Simulation summary

crystal	symmetry	functional	mean atomic volume [Å^3/atom]
LaYO3 (lanthanum yttrium oxide)	P2_1/m	r²SCAN+D3(BJ)	18.5
Na2FeS2	Ibam	r2SCAN	20.3
NaLiTl2I4	P2/m	r²SCAN+rVV10	35.6
Sr3Al2N4	Pnna	r2SCAN	15.7
Y6PtSe5	C2/m	r2SCAN	24.5
InAl3P2Sb2	Cmm2	PET-MAD-S 1.6 (machine-learned potential)	25.9
Y2Ir3ZnGe4	P-4m2	r2SCAN	17.9
Bi3Sb	R3m	r²SCAN+rVV10	34.3
Ca2CuIn	P4/mmm	r2SCAN	25.1
RaGeO3	P6_3/mmc	r2SCAN	14.9
Ca2BiBr	R-3m	r2SCAN	33.0
Zr5B2Te	I4/mcm	r2SCAN	18.0